Task: estimate the r²SCAN with HSE06 band edges result for fluorine replacing selenium in monoclinic Sr2Sb2O2Se3 (C2/m) (most favourable growth environment for this defect, position 4i, (x, y, z) = (0.37, 0, 0.3)) (remark: further charges may be stable; By its imaginary polar vibration the perfect crystal would distort at 0 K, and these numbers are for the undistorted form).
Answer: defect formation energy of the -1 charge state for E_F at the valence band edge 1.70 eV